First-principles data

Compound, Symmetry, System, Theory, Mean lattice thermal conductivity in r2SCAN at 300 K [W/(m K)], Lattice thermal conductivity in its worst direction at 300 K by the Boltzmann equation in r2SCAN [W/(m K)], Ratio of the best direction's lattice thermal conductivity to the worst's at 300 K by the Boltzmann equation in r2SCAN, "Mean width of the phonons, as a share of their frequency, at 300 K by the Boltzmann equation in r2SCAN [%]", Share of the lattice thermal conductivity that is tunnelling between modes at 300 K by the Boltzmann equation in r2SCAN [%]
ordered Mg₀.₇₅Zn₀.₂₅O₂, R3̄, temperature: 300, Boltzmann equation in r2SCAN, 15.0, 14.84, 1.03, 1.10, 3.00